{"formula": "PbBiBS4", "sg": "P21", "xc": "r2SCAN+rVV10 shifted to the HSE06 gap", "direct absorption onset at α = 1 μm⁻¹ [eV]": 2.90, "theoretical optical absorption onset relative to E_g [eV]": 0.31, "direct absorption onset at α = 10 μm⁻¹ [eV]": 3.16, "α at 589 nm (direct transitions only) [per μm]": 0.00, "theoretical maximum power conversion efficiency of a 0.5 μm thick solar cell from direct absorption [%]": 5.2}
{"formula": "K3TaSe4", "sg": "Pnma", "xc": "r2SCAN+rVV10 shifted to the HSE06 gap", "direct absorption onset at α = 1 μm⁻¹ [eV]": 3.28, "theoretical optical absorption onset relative to E_g [eV]": 0.23, "direct absorption onset at α = 10 μm⁻¹ [eV]": 3.40, "α at 589 nm (direct transitions only) [per μm]": 0.00, "theoretical maximum power conversion efficiency of a 0.5 μm thick solar cell from direct absorption [%]": 2.4}
{"formula": "C16H8O8Th", "sg": "C2/c", "xc": "r2SCAN+rVV10 shifted to the HSE06 gap", "direct absorption onset at α = 1 μm⁻¹ [eV]": 4.07, "theoretical optical absorption onset relative to E_g [eV]": 0.20, "direct absorption onset at α = 10 μm⁻¹ [eV]": 4.25, "α at 589 nm (direct transitions only) [per μm]": 0.00, "theoretical maximum power conversion efficiency of a 0.5 μm thick solar cell from direct absorption [%]": 0.0}
{"formula": "Gd2GeO4(CO3)", "sg": "P-1", "xc": "r2SCAN shifted to the HSE06 gap", "direct absorption onset at α = 1 μm⁻¹ [eV]": 6.20, "theoretical optical absorption onset relative to E_g [eV]": 0.07, "direct absorption onset at α = 10 μm⁻¹ [eV]": 7.12, "α at 589 nm (direct transitions only) [per μm]": 0.00, "theoretical maximum power conversion efficiency of a 0.5 μm thick solar cell from direct absorption [%]": 0.0}
{"formula": "TlCr(SO4)2", "sg": "P-3", "xc": "r2SCAN+U shifted to the HSE06 gap", "direct absorption onset at α = 1 μm⁻¹ [eV]": 4.89, "theoretical optical absorption onset relative to E_g [eV]": 0.05, "direct absorption onset at α = 10 μm⁻¹ [eV]": 5.18, "α at 589 nm (direct transitions only) [per μm]": 0.00, "theoretical maximum power conversion efficiency of a 0.5 μm thick solar cell from direct absorption [%]": 0.0}
{"formula": "C14H11GdN2O11", "sg": "P-1", "xc": "r2SCAN+rVV10 shifted to the HSE06 gap", "direct absorption onset at α = 1 μm⁻¹ [eV]": 3.80, "theoretical optical absorption onset relative to E_g [eV]": 0.02, "direct absorption onset at α = 10 μm⁻¹ [eV]": 3.86, "α at 589 nm (direct transitions only) [per μm]": 0.00, "theoretical maximum power conversion efficiency of a 0.5 μm thick solar cell from direct absorption [%]": 0.3}
{"formula": "RbBCl4", "sg": "P-421c", "xc": "r2SCAN+rVV10 shifted to the HSE06 gap", "direct absorption onset at α = 1 μm⁻¹ [eV]": 7.65, "theoretical optical absorption onset relative to E_g [eV]": 0.59, "direct absorption onset at α = 10 μm⁻¹ [eV]": 8.21, "α at 589 nm (direct transitions only) [per μm]": 0.00, "theoretical maximum power conversion efficiency of a 0.5 μm thick solar cell from direct absorption [%]": 0.0}
{"formula": "NaAcOCl2", "sg": "P4/nmm", "xc": "r2SCAN shifted to the HSE06 gap", "direct absorption onset at α = 1 μm⁻¹ [eV]": 6.23, "theoretical optical absorption onset relative to E_g [eV]": 0.35, "direct absorption onset at α = 10 μm⁻¹ [eV]": 7.18, "α at 589 nm (direct transitions only) [per μm]": 0.00, "theoretical maximum power conversion efficiency of a 0.5 μm thick solar cell from direct absorption [%]": 0.0}